Calculated properties

Task: estimate the r2SCAN result for WNi3 (Pmmn).
Answer: W 5d PDOS at EF (states/eV/W atom) 0.87 and Ni 3d PDOS at EF (states/eV/Ni atom) 0.46

Task: estimate the r2SCAN result for In2Hf (Cmmm, No. 65).
Answer: electronic DOS at the Fermi energy 0.33 per eV per atom

Task: estimate the r2SCAN result for N substituting for P (site 1 of 4) in Ga5AlP4As2 (Pm) (1 in 8).
Answer: energy of substitution 1.40 eV

Q: What does r²SCAN+rVV10 with HSE06 band edges give for an In-site vacancy (VIn) in ordered InAs0.25P0.75 (Amm2, No. 38) (Wyck. 2a, frac. coords. 0 0 0) (remark: further charges may be stable)?
A: The transition level (+1/-3) above Ev is 0.87 eV and the transition level (+1/-3) below Ec is 0.23 eV.

Task: estimate the r²SCAN + spin-orbit coupling result for electrons in monazite-type BiPO4 (P21/c).
Answer: maximum power factor divided by relaxation time at 300 K 8.0 ×10¹⁰ W/(m K² s), maximum power factor divided by relaxation time at 600 K 15 ×10¹⁰ W/(m K² s) and maximum power factor divided by relaxation time at 900 K 18 ×10¹⁰ W/(m K² s)

Task: estimate the r²SCAN+D3(BJ) result for Al2GaNP2 (Imm2, No. 44) (under 6 GPa).
Answer: computed band gap 0.86 eV

Task: estimate the r2SCAN result for the (021) PdCd7Hg8O16 surface (P2_1/c, No. 14) (remark: may be polar).
Answer: surface energy 0.44 J/m^2

Q: What does r2SCAN give for WGd6O12 (R-3, No. 148) (300 K)?
A: The third-order anharmonic force in classically sampled thermal configurations as a percent of the harmonic force is 15, the percent of heat-carrying phonon scattering due to four-phonon processes is 8 and the coherences' conductivity κC as a percentage of total lattice thermal conductivity is 11.

Task: estimate the r2SCAN result for Zr6MnSn2 (P-62m).
Answer: minimum Zr–Mn interatomic distance 2.67 Å and minimum Zr–Sn interatomic distance 3.02 Å

Task: estimate the r2SCAN result for Cu2PtIr (R-3m, No. 166).
Answer: interband contribution to ε2 at 3 eV 12 and interband contribution to ε2 at 5 eV 5.5

Q: What does DD-RSH-CAM give for a N dopant on an O site (NO) in monoclinic WCaSr2O6 (site multiplicity 4, Wyckoff letter e, coordinates 0.27 0.73 0.45) (remark: further charges may be stable)?
A: The triple donor level (+3/+2) above Ev is 1.80 eV, the triple donor level (+3/+2) below Ec is 4.20 eV, the transition level (+2/-1) above Ev is 3.08 eV and the transition level (+2/-1) below Ec is 2.92 eV.

Q: What does r2SCAN give for MnLa4OS6 (P6_3mc, No. 186) (300 K)?
A: The lattice thermal conductivity (kL) is 0.59 W m⁻¹ K⁻¹, the isotopically pure κph is 0.59 W m⁻¹ K⁻¹, the lattice thermal conductivity κL for 100 nm grains is 0.56 W m⁻¹ K⁻¹, the lattice thermal diffusivity is 0.34 mm²/s, the isochoric heat capacity Cv is 1.71 MJ/(m³ K) and the anharmonic phonon linewidth as a percentage of phonon frequency (weighted by heat capacity) is 6.6.

Task: estimate the r2SCAN result for CrLiRbO4 (P31c, No. 159).
Answer: vibrational free energy F_vib at T = 50 K 69 meV per atom, vibrational free energy F_vib at T = 100 K 66 meV per atom, vibrational free energy F_vib at T = 200 K 52 meV per atom, vibrational free energy F_vib at T = 298 K 31 meV per atom, vibrational free energy F_vib at T = 600 K -71 meV per atom and vibrational free energy F_vib at T = 1000 K -259 meV per atom

Q: What does r2SCAN give for Cr2BiAgO8 (I-4, No. 82) (remark: has imaginary modes; without LO-TO splitting)?
A: The highest Γ-point phonon frequency is 871 cm-1.

Q: What does r²SCAN+rVV10 give for amorphous hafnium silicon oxide (Hf0.73Si0.27O2) (remark: a learned potential made the glass)?
A: The volumetric mass density is 7.466 g/cc, the modulus of elasticity in tension is 118.225 GPa, the average cation CN is 5.683, the average bond distance is 2.012 Å and the formation energy E_f is -3.489 eV/atom.

Task: estimate the r2SCAN result for Ga6CoY (P4/mmm, No. 123).
Answer: ωp 5.00 eV, Fermi-surface rms average of vF 7.09 ×10⁵ m/s, bulk resistivity × electron mean free path 14.9 ×10⁻¹⁶ Ω m², minimum plasma frequency 4.44 eV, largest intraband plasma frequency 5.26 eV and best-axis ρλ 13.4 ×10⁻¹⁶ Ω m²

Q: What does PBEsol give for Pb3SnC2Ge2 (Pmm2, No. 25) (biaxially strained by -0.8% in the (001) plane)?
A: The min. optical phonon freq. at Γ (imag. as negative) is 23.67 cm-1.

Q: What does r2SCAN give for Pt5CeSb (P-1, No. 2)?
A: The mean net atomic charge of Ce from Bader analysis is 1.74 e, the mean net atomic charge of Pt from Bader analysis is -0.51 e and the mean net atomic charge of Sb from Bader analysis is 0.82 e.

Task: estimate the r²SCAN+rVV10 result for Hg2MgS3 (Imm2, No. 44) (300 K).
Answer: lattice thermal conductivity (kL) 0.93 W m⁻¹ K⁻¹, isotopically pure κph 0.94 W m⁻¹ K⁻¹, lattice thermal conductivity κL for 100 nm grains 0.80 W m⁻¹ K⁻¹, lattice thermal diffusivity 0.60 mm²/s, isochoric heat capacity Cv 1.55 MJ/(m³ K) and anharmonic phonon linewidth as a percentage of phonon frequency (weighted by heat capacity) 6.8

Task: estimate the TASK result for Al4Pt3IrTa4 (Amm2, No. 38) (under 10 GPa).
Answer: density of states N(E) averaged over approximately EF ± 0.4 eV 0.470 states/eV per atom

Q: What does r2SCAN give for A15 V3Sb (Pm-3n, No. 223)?
A: The V 3d orbital occupancy per atom is 4.1, the occupied V 3d band center relative to the Fermi level is -1.49 eV, the Sb 5s orbital occupancy per atom is 1.4, the occupied Sb 5s band center relative to the Fermi level is -10.92 eV, the Sb 5p orbital occupancy per atom is 3.7 and the occupied Sb 5p band center relative to the Fermi level is -4.49 eV.

Task: estimate the r2SCAN result for LaCH (C2/m, No. 12).
Answer: real permittivity ε′ at 633 nm -2.5 and Im(ε) at 633 nm 6.0

Q: What does r²SCAN+rVV10 give for P6_3/mmc BaAgP(0001) on a F-43m GaAs(111)B substrate?
A: The interface separation energy is 1.41 J/m^2, the closest atomic contact across the interface is 2.28 Å and the dipole-induced potential shift at the interface is -3.06 eV.

Task: estimate the r2SCAN result for Fe2MgO4 (Imma, No. 74) (elements: metals).
Answer: E_form of the lowest-energy stoichiometric antisite pair 0.05 eV

Q: What does HSE06 give for a Ge dopant on an Al site neighboring a Si dopant on an Al site (GeAl–SiAl) in alpha-Al2O3?
A: The transition level (+2/0) above Ev is 5.11 eV, the transition level (+2/0) below Ec is 3.00 eV, the transition level (0/-2) above Ev is 6.65 eV and the transition level (0/-2) below Ec is 1.45 eV.

Q: What does r2SCAN give for TiNb3Ga2C2 (P3m1)?
A: The computed band gap is 0.00 eV.

Task: estimate the r2SCAN result for a disordered solid solution of Ni3Si0.75Fe0.25 (Pm-3m, No. 221).
Answer: V/N 10.5 Å3/atom

Task: estimate the r2SCAN result for WSb2O6 (Aea2, No. 41).
Answer: electron effective mass along the c axis 0.77 mₑ and effective mass of electrons along the crystallographic a axis 2.5 mₑ

Task: estimate the r2SCAN result for Bi3Co on amorphous HfSiO4 (remark: a learned potential made the glass).
Answer: work function of the metal surface exposed by separating the interface 4.00 eV and work of separation with slabs frozen at the interface geometry 0.145 J/m^2

Task: estimate the r²SCAN+rVV10 result for PdBa4Sb2 (I-42d, No. 122).
Answer: computed band gap 0.71 eV

Task: estimate the r2SCAN result for Cm(SO4)(OH) (P2_1/c, No. 14).
Answer: total moment μ_tot 0.00 μB per formula unit

Task: estimate the HSE06 result for TaMo2 (Fd-3m).
Answer: computed band gap 0.00 eV